DFT results

When cubic CuMnCr4Se8 (space group F-43m, cubic) is calculated with r2SCAN + SOC, the orbital contribution to the Cu magnetic moment with spins oriented along the a axis is 0.008 μ_B, the orbital contribution to the Mn magnetic moment with spins oriented along the a axis is 0.014 μ_B and the orbital contribution to the Cr magnetic moment with spins oriented along the a axis is -0.008 μ_B.
We ran r²SCAN on tetragonal Cr2Ni9Sb (space group P4/mmm, tetragonal) and found that its average Bader volume of Cr is 9.8 Å^3, its average Bader volume of Ni is 11.4 Å^3 and its average Bader volume of Sb is 15.7 Å^3.
We ran r²SCAN on orthorhombic Ba8RhPd3 (space group C222, orthorhombic) and found that its C11 is 25.1 GPa, its C12 is 8.9 GPa, its C13 is 10.7 GPa, its C22 is 21.3 GPa, its C23 is 9.3 GPa and its C33 is 31.7 GPa.
When KLiHg2Cl6 (space group R-3) is calculated with r2SCAN+rVV10, the E_above_hull is 41 meV per atom, the cohesive energy Ec is 2.56 eV/atom, the volumetric mass density is 3.94 g/cm^3 and the SOC-corrected formation energy is -1.359 eV/atom.
We ran r2SCAN with HSE06 band edges on interstitial H in delafossite AgAlO2 (space group R-3m, rhombohedral) (equilibrated with the crystal's decomposition phases) and found that its ΔEf(q = +1) with the Fermi energy at the VBM is 0.67 eV.
We ran r2SCAN+rVV10 on trigonal MgBe2N2 (space group P-3m1, trigonal) and found that its formation energy per atom is -1.3 eV/atom.
We ran r²SCAN on orthorhombic Cs2MgSiS4 (space group Fddd, orthorhombic) and found that its non-SOC r2SCAN band gap is 3.84 eV.
We ran r²SCAN on monoclinic Ba2SrMoO6 (space group C2/m, monoclinic) and found that its average Bader volume of Ba is 23.8 Å^3, its average Bader volume of Sr is 15.5 Å^3, its average Bader volume of Mo is 8.3 Å^3 and its average Bader volume of O is 14.4 Å^3.
When the Se vacancy in triclinic Ge8Se7S (space group P-1, triclinic) (2i site at (0.39, 0.41, 0.65), under the growth conditions most favorable for the defect) is calculated with r2SCAN+rVV10 with HSE06 band edges (remark: further charges may be stable), the E_form (EF at midgap) is 1.88 eV.
When orthorhombic Ni4Pd (space group Immm, orthorhombic) (double counting: fixed, bands: pbesol, kelvin: 600) is calculated with PBEsol+DMFT at 600 K with a fixed double counting, the magnetic-ion character at the poorer band edge in DMFT, set to 0 if gapless or if a wide band determines the gap is 0.00 %.
When the CsCl-type PrHg(110)/rhombohedral RbTbSe2(10-14) interface is calculated with r2SCAN+rVV10 with HSE06 band edges (remark: this method failed a lab check: a barrier's change between two metals on one substrate; 4f levels left out), the Schottky barrier Φn is 0.27 eV and the Schottky barrier Φp is 2.27 eV.
We ran r2SCAN+rVV10 on NiPt2Se6 (space group C2/m) and found that its elastic shear modulus is 20.5 GPa, its Young's modulus (Y) is 52.6 GPa, its Poisson ratio is 0.28, its volumetric mass density is 7.86 g/cm^3, its bulk modulus −V(∂P/∂V) is 26.8 GPa and its universal anisotropy index A^U is 7.3.